When amorphous As44Si20Se36 is calculated with r2SCAN+rVV10 (remark: a learned potential made the glass), the vibrational entropy at 300 K is 4.29 k_B per atom and the zero-point energy is 35.1 meV atom⁻¹.
When gamma-AlTi in P4/mmm (+3% shear strain between [110] and [001]) is calculated with PBEsol+DMFT, the linear specific heat coefficient γ is 5.798 mJ/(mol K²).
We ran DFT (r2SCAN) on Au4Pd5Mo in P4/mmm and found that its energy above hull (E_hull) is 11 meV atom⁻¹, its cohesive energy is 4.07 eV per atom, its electronic density of states at the Fermi level N(EF) is 0.53 per eV per atom, its γ_band is 12.4 mJ/(mol K²), its mass per unit volume is 14.78 g cm⁻³ and its DFT+SOC formation energy is -0.097 eV per atom.
We ran PBEsol+DMFT on Hf6CoSe2 in P-62m (+0.8% uniaxial strain along [1-100]) and found that its linear specific heat coefficient γ is 11.268 mJ/(mol K²).